Within HSE06, monoclinic KHS2O7 in P2_1/c is found to have a calculated bandgap energy of 7.58 eV. Within r2SCAN, tetragonal Cu2PdSnS4 in I-42m is found to have a spin polarization at the Fermi level of 2 %. Within r2SCAN+rVV10, amorphous Hf80Si20 oxynitride with 48% N (remark: a learned potential made the glass) is found to have a mass density (ρ) of 8.768 g cm⁻³, a Young's modulus of elasticity of 154.547 GPa, an average cation coordination number of 5.592, an average nearest-neighbor bond length of 2.079 Å and a formation energy per atom of -2.569 eV/atom. Cr5Cu in Cmmm was studied in PBEsol, where its formation enthalpy equals 0.21 eV/atom.